DFT results

compound, symmetry, case, expt., functional, remark, result
HfSSe/arsenene bilayer, -, -, -, r²SCAN+rVV10 with HSE06 band edges, this method failed a lab check: barrier for holes, valence band offset (arsenene relative to HfSSe) 0.452 eV
SnGeOF2, C2/m, -, -, r²SCAN+rVV10, without LO-TO splitting, top zone-centre optical mode 673 cm^-1
Zr3AlN (zirconium aluminum nitride), Cmcm, -, -, r2SCAN, -, "CIELAB lightness 75; CIE a* -1; CIELAB b* (+ yellow, − blue) 4; CIELAB chroma C* 4"
chalcopyrite BeSiAs2, I-42d, interstitial silicon (Si_i), -, r²SCAN with HSE06 band edges, -, unpaired electron number in the q = +2 state 0.00; unpaired electron number in the q = 0 state 0.00; unpaired electron number in the q = -1 state 1
SrZrPt2, P4/mmm, "(110) surface, 12.0 Å film", -, HSE06, -, WF 2.94 eV
Ni2CoAgIn2, Amm2, -, -, BEEF-vdW, doubtful: it includes the strain energy of another functional's geometry, formation energy from the elements 0.17 eV per atom
Na2LiGaI4, P2/m, -, -, r²SCAN+rVV10, -, splitting of the top two valence bands 1.14 eV
In0.75Al0.1875Ga0.0625As0.75Sb0.25/GaAs1−xSbx (x = 0.8125) heterostructure (substrate: GaSb(001)), -, -, -, HSE06 + SOC, -, conduction band offset (GaAs0.1875Sb0.8125 relative to In0.75Al0.1875Ga0.0625As0.75Sb0.25) 0.354 eV; valence band offset (In0.75Al0.1875Ga0.0625As0.75Sb0.25 relative to GaAs0.1875Sb0.8125) -0.414 eV; computed Eg(In0.75Al0.1875Ga0.0625As0.75Sb0.25) 0.431 eV; computed Eg(GaAs0.1875Sb0.8125) 0.371 eV
half-Heusler BiNiMg, -, -, -, the RPA on a second structure type (on r²SCAN's orbitals), -, RPA total energy of the ZrBeSi-type polymorph relative to this structure 195 meV atom⁻¹
Ti-Cr-Rh compound Ti5CrRh4, P4/mmm, -, -, r2SCAN, -, Ti 3d contribution to N(EF) in states per eV per Ti atom 0.91; Cr 3d contribution to N(EF) in states per eV per Cr atom 0.62; Rh 4d contribution to N(EF) in states per eV per Rh atom 0.63
VWAgPt, Pmmm, -, -, PET-OMat-S (machine-learned potential), -, softest optical mode frequency at q = 0 (negative if unstable) 79.70 cm^-1
La3Mg2Au2Si4 (lanthanum magnesium gold silicide), Immm, -, -, r2SCAN, -, zz component of the Mg electric-field-gradient tensor in its principal axis system -0.70 ×10²¹ V/m²; electric field gradient asymmetry η at the magnesium nucleus 0.11; abs(CQ) for Mg 3.38 MHz; Mg NQR frequency ν_NQR (highest line) 1.01 MHz
β-gallium oxide, -, hydrogen–germanium complex (H_i–Ge_Ga), -, HSE06, -, metastable (1+/0) thermodynamic transition level above the valence band edge 3.02 eV; metastable donor ionization energy (1+/0) 1.16 eV
Y6CoBi2, P-62m, -, -, r²SCAN + SOC, -, magnetocrystalline anisotropy coefficient -0.0062 MJ/m³; magnetic anisotropy energy (MAE) -0.0097 meV per magnetic atom; magnetic polarization J (spin only) 0.16 T
defect chalcopyrite ZnGa2Se4, I-4, -, "density 5.21 g/cm³ (defect chalcopyrite, structure assignment uncertain)", r²SCAN+rVV10, -, ρ 5.21 g/cm³; energy relative to the most stable decomposition products -28 meV atom⁻¹; cohesive energy (E_coh) 3.41 eV per atom
TlCaMnBr6 (thallium calcium manganese bromide), P-3, -, -, r²SCAN+U+rVV10, -, abs(CQ) for Mn 13.5 MHz; Mn NQR frequency ν_NQR (highest line) 4.04 MHz